First-principles data

Crystal, Space group, Theory, Electron effective mass [electron masses]
Tl2Ba(SeO3)2, #166, r2SCAN+rVV10, 0.90
Y4Ge3S12, #161, r2SCAN meta-GGA, 3.60